Calculated properties

When Rh2CuB in Cmcm is calculated with r2SCAN (remark: metallic, and in good metals electrons carry most of the heat), the electronic part of the thermal conductivity at 300 K derived from the electrical resistivity via the W–F law is 55 W/m-K, the Pugh's ratio B/G is 2.78, the longitudinal wave speed cL is 5.79 km/s, the shear wave velocity is 2.86 km/s, the mean acoustic wave velocity is 3.21 km/s, the Debye temperature θD is 422 K and the κ_min is 1.3 W/m-K.

When Nb2O5 in C2 is calculated with r2SCAN (remark: has imaginary modes), the clamped-ion dielectric permittivity ε(∞) is 6.25, the refractive index is 2.50, the optical birefringence is 0.414, the reflectance R (hν < Eg) is 0.184, the αe is 12.1 Å³ per formula unit and the highest polar longitudinal optical phonon frequency is 834 cm⁻¹. Experiment gives Nb2O5 (B, C2/c) a refractive index of 2.64 (at 632.8 nm).

We ran r2SCAN+rVV10 on P4/mmm TiAl(110)/P42/mnm MgSb2O6(101), fit 3 and found that its shortest interatomic distance across the interface is 1.78 Å and its interfacial dipole is -0.995 eV.

We ran r2SCAN+rVV10 on CuC10O2N2H8S2 in P-1 and found that its per-atom electron population of the occupied N(2p) states is 2.3, its occupied N 2p band centre relative to the VBM is -7.08 eV, its per-atom electron population of the occupied H(1s) states is 0.6, its occupied H 1s band centre relative to the VBM is -6.69 eV, its per-atom electron population of the occupied Cu(3d) states is 9.3 and its occupied Cu 3d band centre relative to the VBM is -2.64 eV.

When Co2Na5S5 in I4mm is calculated with r2SCAN (remark: metallic, and in good metals electrons carry most of the heat), the Pugh's ratio B/G is 2.16, the longitudinal wave speed cL is 4.42 km/s, the shear wave velocity is 2.37 km/s, the mean acoustic wave velocity is 2.64 km/s, the Debye temperature θD is 287 K and the κ_min is 0.68 W/m-K.

We ran PBEsol on Mn2Pd9Zr in P4/mmm and found that its formation energy per atom is -0.42 eV atom⁻¹.

We ran r2SCAN on Ir3Mn in I4/mmm and found that its mean atoms-in-molecules (AIM) charge on Mn is 1.01 e and its mean atoms-in-molecules (AIM) charge on Ir is -0.34 e.

When ordered Hf0.5Ti0.5S3 in Pm is calculated with r2SCAN+rVV10 and r2SCAN (remark: signs depend on the cell's orientation), the piezoelectric constant d11 is 0.1 pC/N, the piezoelectric constant d12 is 0.0 pC/N, the piezoelectric constant d13 is 0.1 pC/N, the piezoelectric constant d15 is -0.4 pC/N, the piezoelectric constant d24 is 2.2 pC/N and the piezoelectric constant d26 is 0.1 pC/N.

We ran r2SCAN on FeNi3 in C2/m and found that its hyperbolic bandwidth is 0.00 eV and its average interband contribution to Im(ε) in the 800–2500 nm range is 28.

When Pm-3m HoTl(100) on Ia-3d Y3Al5O12(100) is calculated with r2SCAN+rVV10 (remark: this method failed a lab check: work of separation), the work of separation is 2.33 J/m2.

When orthorhombic N2SiZn in Pna21 is calculated with r2SCAN (remark: signs depend on the cell's orientation), the NLO coefficient d33 is 2.48 pm/V, the NLO coefficient d32 is -2.31 pm/V and the NLO coefficient d31 is -0.96 pm/V.

We ran r2SCAN+rVV10 on the (0001) surface of Ba2CuPd in R3m and found that its surface energy is 0.28 J/m2.

We ran r2SCAN+SOC on n-type conduction in ErNaS2 in R-3m and found that its Seebeck coefficient at 900 K and a carrier concentration of 1e+18 cm⁻³ is -681 μV/K, its Seebeck coefficient at 900 K and a carrier concentration of 1e+19 cm⁻³ is -483 μV/K, its Seebeck coefficient at 900 K and a carrier concentration of 1e+20 cm⁻³ is -288 μV/K and its Seebeck coefficient at 900 K and a carrier concentration of 1e+21 cm⁻³ is -119 μV/K.

When F5GaRb2 in P4/mmm is calculated with r2SCAN, the unsigned quadrupole coupling constant (QCC) of Ga is 34.5 MHz and the highest zero-field quadrupole resonance frequency of the Ga nuclei is 17.3 MHz.

When V2NbFe in Fm-3m is calculated with HISS, the lowest zone-center optical phonon frequency (negative if imaginary) is 207.1 cm⁻¹.

When Ca2Mg3Ni2 in C2/m is calculated with r2SCAN, the calculated electronic band gap is 0.00 eV.

When C14H14N4S4 in C2/c is calculated with r2SCAN+rVV10, the mean atoms-in-molecules (AIM) charge on C is 0.08 e, the mean atoms-in-molecules (AIM) charge on H is 0.07 e, the mean atoms-in-molecules (AIM) charge on N is -0.76 e and the mean atoms-in-molecules (AIM) charge on S is 0.23 e.

We ran r2SCAN on CdPb2SnTe4 in R3m and found that its atomic volume is 32.5 Å3/atom.

When a Sb-on-Al antisite defect in wurtzite AlSb in P63mc is calculated with r2SCAN+rVV10 with HSE06 band edges (remark: further charges may be stable), the charge-state transition level (2+/+) referenced to the VBM is 0.30 eV, the charge-state transition level (2+/+) under the CBM is 1.34 eV, the charge-state transition level (+/0) referenced to the VBM is 0.72 eV, the charge-state transition level (+/0) under the CBM is 0.92 eV, the charge-state transition level (0/2−) referenced to the VBM is 1.49 eV and the charge-state transition level (0/2−) under the CBM is 0.15 eV.

When K3CaIrO6 in R-3c is calculated with r2SCAN, the g(EF) is 0.64 per eV per atom.

We ran PBEsol on ordered Sn0.5Ge0.5Se0.5Te0.5 in Pmmm (under 2 GPa pressure) and found that its atomic volume is 25.6 Å3/atom.

When Rh in contact with ZnSe(110) is calculated with r2SCAN with HSE06 band edges (remark: this method failed a lab check: a barrier's change between two contacts on one III–V crystal; this method failed a lab check: a barrier's change between two nitrides or other such compounds on Si or Ge), the ΦBn is 0.94 eV and the ΦBp is 1.35 eV.

When bilayer Nb2Se is calculated with r2SCAN+rVV10, the interlayer normal stiffness is 75.9 GPa/nm, the shear stiffness per unit area is 31.9 GPa/nm and the z_min(upper-layer nuclei) − z_max(lower-layer nuclei) is 2.77 Å.

When AuMn5S8 in F-43m is calculated with r2SCAN (remark: metallic, and in good metals electrons carry most of the heat), the Pugh's ratio B/G is 6.31, the longitudinal wave speed cL is 4.49 km/s, the shear wave velocity is 1.62 km/s, the mean acoustic wave velocity is 1.84 km/s, the Debye temperature θD is 207 K and the κ_min is 0.61 W/m-K.